orthorhombic Cu₂ZnSiSe₂Te₂ in No. 42 by PBEsol+U → volume of the conventional unit cell 745.6 Å³, number of atoms in the cell 32, volume per atom 23.30 Å³
orthorhombic RbGaSi₂O₆ in No. 20 by r²SCAN → volume of the conventional unit cell 632.4 Å³, number of formula units Z 4, volume per atom 15.81 Å³
monoclinic BaAg₃Si₂ in No. 12 by r²SCAN → volume of the conventional unit cell 516.0 Å³, number of atoms in the cell 24
Sr4GeSiB4O14 in P1 by r²SCAN → volume of the conventional unit cell 284.9 Å³, number of formula units Z 1